First-principles data

[r²SCAN+rVV10 shifted to the HSE06 gap] AuLaSrSe3 [#11]: calculated onset above band gap = 0.03 eV, onset of direct absorption at 10 per μm = 2.95 eV, direct absorption at 589 nm = 6.1 per μm, efficiency of an ideal solar cell 0.5 μm thick by direct absorption = 26.3 %
[r²SCAN+rVV10 shifted to the HSE06 gap] Bi5AuBa8 [#82]: calculated onset above band gap = 0.15 eV, onset of direct absorption at 10 per μm = 1.37 eV, direct absorption at 589 nm = 30 per μm, efficiency of an ideal solar cell 0.5 μm thick by direct absorption = 27.8 %
[r²SCAN shifted to the HSE06 gap] K3CuO3 [P-1]: calculated onset above band gap = 0.06 eV, onset of direct absorption at 10 per μm = 2.75 eV, direct absorption at 589 nm = 0.00 per μm, efficiency of an ideal solar cell 0.5 μm thick by direct absorption = 8.1 %
[r²SCAN+rVV10 shifted to the HSE06 gap] C7H9N2NaO6 [P-1]: calculated onset above band gap = 0.27 eV, onset of direct absorption at 10 per μm = 2.93 eV, direct absorption at 589 nm = 0.00 per μm, efficiency of an ideal solar cell 0.5 μm thick by direct absorption = 13.8 %
[r²SCAN+rVV10 shifted to the HSE06 gap] HgLiNaSe2 [#12]: calculated onset above band gap = 0.05 eV, onset of direct absorption at 10 per μm = 2.22 eV, direct absorption at 589 nm = 6.1 per μm, efficiency of an ideal solar cell 0.5 μm thick by direct absorption = 29.8 %
[r²SCAN+rVV10 shifted to the HSE06 gap] CrLa6Ge2Se14 [#1]: calculated onset above band gap = 0.09 eV, onset of direct absorption at 10 per μm = 3.40 eV, direct absorption at 589 nm = 4.4 per μm, efficiency of an ideal solar cell 0.5 μm thick by direct absorption = 22.2 %
[r²SCAN shifted to the HSE06 gap] Bi2GdO4Br [#123]: calculated onset above band gap = 1.09 eV, onset of direct absorption at 10 per μm = 4.51 eV, direct absorption at 589 nm = 0.00 per μm, efficiency of an ideal solar cell 0.5 μm thick by direct absorption = 1.5 %
[r²SCAN+rVV10 shifted to the HSE06 gap] Tl5I2Cl3 [#12]: calculated onset above band gap = 0.12 eV, onset of direct absorption at 10 per μm = 3.65 eV, direct absorption at 589 nm = 0.00 per μm, efficiency of an ideal solar cell 0.5 μm thick by direct absorption = 6.3 %
[r²SCAN+rVV10 shifted to the HSE06 gap] Tl2Ge2Se5 [C2/c]: calculated onset above band gap = 0.18 eV, onset of direct absorption at 10 per μm = 2.60 eV, direct absorption at 589 nm = 0.00 per μm, efficiency of an ideal solar cell 0.5 μm thick by direct absorption = 15.1 %
[r²SCAN+U+rVV10 shifted to the HSE06 gap] V2InCs3Cl9 [#12]: calculated onset above band gap = 0.01 eV, onset of direct absorption at 10 per μm = 0.94 eV, direct absorption at 589 nm = 0.00 per μm, efficiency of an ideal solar cell 0.5 μm thick by direct absorption = 11.4 %
[r²SCAN shifted to the HSE06 gap] Au2LaO4 [#88]: calculated onset above band gap = 0.05 eV, onset of direct absorption at 10 per μm = 2.04 eV, direct absorption at 589 nm = 12 per μm, efficiency of an ideal solar cell 0.5 μm thick by direct absorption = 22.6 %
[r²SCAN+U shifted to the HSE06 gap] MnNiBi2O6 [#14]: calculated onset above band gap = 0.46 eV, onset of direct absorption at 10 per μm = 3.01 eV, direct absorption at 589 nm = 0.0091 per μm, efficiency of an ideal solar cell 0.5 μm thick by direct absorption = 12.0 %
[r²SCAN+U shifted to the HSE06 gap] Fe5O3F7 [#5]: calculated onset above band gap = 0.11 eV, onset of direct absorption at 10 per μm = 3.02 eV, direct absorption at 589 nm = 0.88 per μm, efficiency of an ideal solar cell 0.5 μm thick by direct absorption = 18.2 %
[r²SCAN+U shifted to the HSE06 gap] Ba4CaMo3O12 [Immm]: calculated onset above band gap = 0.71 eV, onset of direct absorption at 10 per μm = 1.70 eV, direct absorption at 589 nm = 22 per μm, efficiency of an ideal solar cell 0.5 μm thick by direct absorption = 15.6 %
[r²SCAN+rVV10 shifted to the HSE06 gap] Bi2ZnCa2 [#36]: calculated onset above band gap = 0.11 eV, onset of direct absorption at 10 per μm = 1.77 eV, direct absorption at 589 nm = 19 per μm, efficiency of an ideal solar cell 0.5 μm thick by direct absorption = 8.0 %
[r²SCAN shifted to the HSE06 gap] IrTlNa2F8 [#65]: calculated onset above band gap = 0.10 eV, onset of direct absorption at 10 per μm = 2.35 eV, direct absorption at 589 nm = 1.4 per μm, efficiency of an ideal solar cell 0.5 μm thick by direct absorption = 22.2 %